First-principles data

Calculations on interstitial Sn in alpha-SnSe (Pnma) with r2SCAN+rVV10 with HSE06 band edges yield a transition level above valence band (+1/0) of 0.90 eV and a transition level below conduction band (+1/0) of 0.14 eV.